* K4SiCN4 in No. 12: r²SCAN cell volume 399.8 Å³, number of atoms in the cell 20, volume per atom 19.99 Å³
* Lu2Mo2C3 in No. 12: r²SCAN cell volume (14 atoms) 196.3 Å³, volume per atom 14.02 Å³
* VNbO4 in P-421m: PET-OMat-S (machine-learned potential) cell volume (Z = 2) 139.5 Å³
* Ca2MnAs2 in Cmc21: r²SCAN cell volume (20 atoms) 488.2 Å³
* CdHg2Zn2S5 in No. 160: Stillinger-Weber (force field) cell volume (hexagonal axes) 683.5 Å³, number of formula units Z 3
* LiN3 in No. 12: BEEF-vdW cell volume 92.48 Å³, number of formula units Z 2
* AgBiI4 in No. 74: PET-MAD-S 1.6+D3(BJ) (machine-learned potential) cell volume (24 atoms) 903.6 Å³
* BaSrSn3O8 in No. 8: rigid-ion Morse (force field) cell volume (Z = 2) 410.5 Å³